## HfZr2O6 (P42/nmc)
HSE results
calculated Eg (direct): 5.86 eV

## LiScU2O8 (C2/m)
HSE results
calculated Eg (direct): 3.59 eV

## Sn2P2Se6 (P21/c)
HSE results
calculated Eg (direct): 1.87 eV
observed: band gap 1.73 eV (single crystal)

## CO2 (Pa-3)
HSE results
calculated Eg (direct): 8.63 eV

## K2NaInP2 (Ibam)
HSE results
calculated Eg (direct): 1.89 eV

## KFeN2 (C2/c)
r²SCAN results
calculated Eg (direct): 1.25 eV

## TlSb2O3I (R3)
HSE results
calculated Eg (direct): 3.09 eV

## K4Cd2SnAs4 (I-42m)
HSE results
calculated Eg (direct): 1.28 eV

## CuPS (C2/c)
HSEsol results
calculated Eg (direct): 1.71 eV
crystal density: 4.02 g cm⁻³
E_hull (compound itself excluded from the hull): 55 meV per atom

## Cs2Ba2SnSe (R-3m)
HSE results
calculated Eg (direct): 0.98 eV

## Cs2WO4 (Pnma)
HSEsol results
calculated Eg (direct): 6.35 eV
calculated electronic band gap Eg with SOC included: 6.35 eV
crystal density: 5.31 g cm⁻³
E_hull (compound itself excluded from the hull): -120 meV per atom

## Li2CdGeS4 (Pmn21)
HSE results
calculated Eg (direct): 3.46 eV
observed: band gap 3.15 eV

## ScSiTe3 (P-31m)
HSE results
calculated Eg (direct): 1.67 eV

## TlBaBO3 (P-3m1)
HSE results
calculated Eg (direct): 3.83 eV

## TlCa2BiTe4 (Cmmm)
HSE results
calculated Eg (direct): 1.03 eV

## MnMoN2 (Pca21)
r²SCAN results
calculated Eg (direct): 0.70 eV